Simulation summary

Calculations on intermetallic ScZrAu$_2$ [P4/mmm, #123] with r2SCAN meta-GGA yield an E above hull of 43 meV/atom, a crystal binding energy relative to isolated atoms of 4.83 eV atom⁻¹, a density of states at the Fermi energy of 0.64 per eV per atom, an unrenormalized Sommerfeld coefficient γ$_0$ of 6.00 mJ/(mol K²), a calculated density of 11.23 g/cm3 and a DFT+SOC formation energy of -0.723 eV atom⁻¹.

With r2SCAN meta-GGA, we obtain for Na$_5$(CN$_2$)$_3$ [Im$\bar{3}$m, #229] an E above hull of 70 meV/atom, a crystal binding energy relative to isolated atoms of 4.52 eV atom⁻¹, a density of states at the Fermi energy of 0.36 per eV per atom, an unrenormalized Sommerfeld coefficient γ$_0$ of 11.9 mJ/(mol K²) and a calculated density of 2.12 g/cm3.

With r2SCAN meta-GGA, we obtain for SrCaSi4 [I-4m2] an E above hull of 24 meV/atom, a crystal binding energy relative to isolated atoms of 4.16 eV atom⁻¹, a density of states at the Fermi energy of 0.26 per eV per atom, an unrenormalized Sommerfeld coefficient γ$_0$ of 3.72 mJ/(mol K²) and a calculated density of 3.07 g/cm3. When SrCaSi4 (P-3m1) is measured, the density is 2.93 g/cm³ (directly measured density).

With r2SCAN meta-GGA, we obtain for intermetallic HfNi$_{14}$Ga [P4/mmm, #123] an E above hull of 63 meV/atom, a crystal binding energy relative to isolated atoms of 4.78 eV atom⁻¹, a density of states at the Fermi energy of 1.08 per eV per atom, an unrenormalized Sommerfeld coefficient γ$_0$ of 40.6 mJ/(mol K²), a calculated density of 9.89 g/cm3 and a DFT+SOC formation energy of -0.132 eV atom⁻¹.

With r2SCAN meta-GGA, we obtain for AgAuP$_4$ (silver gold phosphide) [Cmmm, #65] an E above hull of 64 meV/atom, a crystal binding energy relative to isolated atoms of 3.35 eV atom⁻¹, a density of states at the Fermi energy of 0.24 per eV per atom, an unrenormalized Sommerfeld coefficient γ$_0$ of 3.42 mJ/(mol K²), a calculated density of 6.04 g/cm3 and a DFT+SOC formation energy of -0.047 eV atom⁻¹.

With r2SCAN meta-GGA, we obtain for intermetallic FeCo$_2$ [I4/mmm, #139] an E above hull of 7 meV/atom, a crystal binding energy relative to isolated atoms of 4.85 eV atom⁻¹, a density of states at the Fermi energy of 0.62 per eV per atom, an unrenormalized Sommerfeld coefficient γ$_0$ of 4.41 mJ/(mol K²) and a calculated density of 8.55 g/cm3.

With r2SCAN meta-GGA, we obtain for intermetallic Ti$_2$MnRh$_9$ [P4/mmm, #123] an E above hull of 0.0 meV/atom, a crystal binding energy relative to isolated atoms of 5.65 eV atom⁻¹, a density of states at the Fermi energy of 0.89 per eV per atom, an unrenormalized Sommerfeld coefficient γ$_0$ of 25.2 mJ/(mol K²) and a calculated density of 10.74 g/cm3.

Calculations on ZnGa4 [P-421c] with r2SCAN meta-GGA yield an E above hull of 135 meV/atom, a crystal binding energy relative to isolated atoms of 2.43 eV atom⁻¹, a density of states at the Fermi energy of 0.35 per eV per atom, an unrenormalized Sommerfeld coefficient γ$_0$ of 4.15 mJ/(mol K²) and a calculated density of 6.40 g/cm3.

Calculations on Ca$_2$TiRh$_5$Si$_2$ (calcium titanium rhodium silicide) [P4/mbm, #127] with r2SCAN meta-GGA yield an E above hull of 61 meV/atom, a crystal binding energy relative to isolated atoms of 5.36 eV atom⁻¹, a density of states at the Fermi energy of 0.30 per eV per atom, an unrenormalized Sommerfeld coefficient γ$_0$ of 7.1 mJ/(mol K²) and a calculated density of 7.25 g/cm3.

Calculations on Sr$_2$PuHfN$_4$ (strontium plutonium hafnium nitride) [P2/m, #10] with r2SCAN meta-GGA yield an E above hull of 35 meV/atom, a crystal binding energy relative to isolated atoms of 5.48 eV atom⁻¹, a density of states at the Fermi energy of 0.01 per eV per atom, an unrenormalized Sommerfeld coefficient γ$_0$ of 0.16 mJ/(mol K²), a calculated density of 8.84 g/cm3 and a DFT+SOC formation energy of -1.460 eV atom⁻¹.

With r2SCAN meta-GGA, we obtain for intermetallic Cu$_5$Au [Cmmm, #65] an E above hull of 8 meV/atom, a crystal binding energy relative to isolated atoms of 3.84 eV atom⁻¹, a density of states at the Fermi energy of 0.30 per eV per atom, an unrenormalized Sommerfeld coefficient γ$_0$ of 4.20 mJ/(mol K²), a calculated density of 11.38 g/cm3 and a DFT+SOC formation energy of -0.028 eV atom⁻¹.

Calculations on La2MgCoZn [P4/mmm] with r2SCAN meta-GGA yield an E above hull of 146 meV/atom, a crystal binding energy relative to isolated atoms of 3.21 eV atom⁻¹, a density of states at the Fermi energy of 0.84 per eV per atom, an unrenormalized Sommerfeld coefficient γ$_0$ of 9.90 mJ/(mol K²) and a calculated density of 5.40 g/cm3.